First-principles data

Experiment gives B1 W2 (tetragonal C16 CuAl2-type, I4/mcm) a formation enthalpy of -65.3 kJ/mol (298 K). With PBEsol, we obtain for B1 W2 (I4/m, No. 87) a formation energy of -0.3 eV/atom.

Calculations on LaNaOSe (P4/nmm) with r2SCAN+D3(BJ)-ATM yield a formation energy of -2.6 eV/atom.

With r²SCAN, we obtain for F48 Ge1 Hf1 Mg7 Sn7 (P1, No. 1) a formation energy of -3.2 eV/atom.

With HSE06, we obtain for Bi1 Cs4 O6 Pb2 Tl1 (P2_1, No. 4) a formation energy of -1.1 eV/atom.

With r²SCAN, we obtain for C1 Lu3 Tl1 (Pm-3m, No. 221) a formation energy of -0.7 eV/atom.

Calculations on CuPdAg4 (Pmmm) with r²SCAN yield a formation energy of 0.0 eV/atom.

Calculations on LiCe2OsO6 (P21/c) with SevenNet-0 (machine-learned potential) yield a formation energy of -2.5 eV/atom.

With mBEEF, we obtain for Sn1 Zr2 (I4/mmm, No. 139) a formation energy of -0.5 eV/atom.

Calculations on In1 K1 S2 (Pna2_1, No. 33) with MACE-MPA-0 (machine-learned potential) yield a formation energy of -0.9 eV/atom.

Calculations on Ce2ZrN3 (Immm) with r²SCAN yield a formation energy of -1.8 eV/atom.

Calculations on Co2 Fe1 Pt1 (P4/mmm, No. 123) with HSE06 (remark: doubtful: it includes the strain energy of another functional's geometry) yield a formation energy of -0.3 eV/atom.

With r²SCAN, we obtain for NiCo2Ge2 (P3m1) a formation energy of 0.0 eV/atom.

With r²SCAN, we obtain for Hg1 Na1 O4 P1 (Cmcm, No. 63) a formation energy of -1.9 eV/atom.

With SevenNet-l3i5 (machine-learned potential), we obtain for Bi1 Ga1 Ni2 Ti2 (I-42d, No. 122) a formation energy of -0.4 eV/atom.

Calculations on Ge2 Mg1 Mn2 Zr1 (P4mm, No. 99) with r²SCAN yield a formation energy of -0.4 eV/atom.

Calculations on Cu4 In3 (I4/mmm, No. 139) with MACE-MPA-0 (machine-learned potential) yield a formation energy of 0.1 eV/atom.